Calculations on an interstitial F atom (Fᵢ) in glassy In₄₀O₆₀ (site-averaged, E_F − E_VBM = 0, F₂ molecules as the reservoir) with r²SCAN (remark: the same calculation in HSE06 failed its lab check; a learned potential made the glass) yield a formation energy for q = 0 of -1.18 eV and a formation energy for q = -1 of -0.82 eV.
With r²SCAN, we obtain for an interstitial Ni atom (Niᵢ) in glassy N₄₀O₂₀Si₄₀ (E_F = E_VBM, μ_Ni = E(fcc Ni) per atom, average over sites) (remark: the same calculation in HSE06 failed its lab check in oxides; a learned potential made the glass) a formation energy for q = +2 of 0.20 eV, a formation energy for q = +1 of 0.24 eV and a formation energy for q = 0 of 1.97 eV.
With r²SCAN, we obtain for a native O interstitial (Oᵢ) in glassy O₆₆.₆₇Te₃₃.₃₃ (site-averaged, E_F − E_VBM = 0, O₂ molecules as the reservoir) (remark: the same calculation in HSE06 failed its lab check; a learned potential made the glass) a formation energy for q = +1 of -0.21 eV, a formation energy for q = 0 of 0.00 eV, a formation energy for q = -1 of 1.56 eV and a formation energy for q = -2 of 2.18 eV.
With HSE06, we obtain for a Schottky pair in NaBr (rock-salt) a formation energy in the dilute limit (unbound, fully charged defects) of 1.79 eV.
With r²SCAN, we obtain for N substituting for O (NO) in glassy O₆₀Sn₂₀Zn₂₀ (mean of the individual site values, E_F at the valence band top, Δμ = 0 relative to the N₂ and O₂ molecules) (remark: the same calculation in HSE06 failed its lab check; a learned potential made the glass) a formation energy for q = +1 of 3.90 eV, a formation energy for q = 0 of 4.40 eV and a formation energy for q = -1 of 5.32 eV.
Calculations on Sb substituting for Hf (SbHf) in glassy Al₂₅Hf₁₂.₅O₆₂.₅ (site average, Fermi energy at the valence band edge, μ_Sb from rhombohedral Sb, μ_Hf from hcp Hf) with r²SCAN (remark: the same calculation in HSE06 failed its lab check; a learned potential made the glass) yield a formation energy for q = +1 of 5.63 eV, a formation energy for q = 0 of 7.93 eV and a formation energy for q = -1 of 9.70 eV.